Simulation summary

Within DFT-r2SCAN, Au2 Bi1 Ga1 [R-3m] is found to have an E above hull of 58 meV/atom, a cohesive energy of the solid of 3.05 eV per atom, a DOS at EF of 0.40 per eV per atom, an unenhanced Sommerfeld coefficient γ of 3.72 mJ/(mol K²), a theoretical density of 12.85 g/cm³ and a spin-orbit-corrected formation energy per atom of -0.046 eV per atom.

Pd5 Te7 [C2/m] was studied in DFT-r2SCAN, where its E above hull equals 103 meV/atom, its cohesive energy of the solid equals 3.28 eV per atom, its DOS at EF equals 0.51 per eV per atom, its unenhanced Sommerfeld coefficient γ equals 14.4 mJ/(mol K²), its theoretical density equals 8.09 g/cm³ and its spin-orbit-corrected formation energy per atom equals -0.244 eV per atom.

Within DFT-r2SCAN, In1 La1 Pt2 Si1 [P4/nmm] is found to have an E above hull of 0.0 meV/atom, a cohesive energy of the solid of 5.57 eV per atom, a DOS at EF of 0.60 per eV per atom, an unenhanced Sommerfeld coefficient γ of 7.10 mJ/(mol K²), a theoretical density of 11.01 g/cm³ and a spin-orbit-corrected formation energy per atom of -1.080 eV per atom.

Within DFT-r2SCAN, Zn2InGa2 [P4/mbm] is found to have an E above hull of 134 meV/atom, a cohesive energy of the solid of 2.07 eV per atom, a DOS at EF of 0.39 per eV per atom, an unenhanced Sommerfeld coefficient γ of 4.60 mJ/(mol K²) and a theoretical density of 6.94 g/cm³.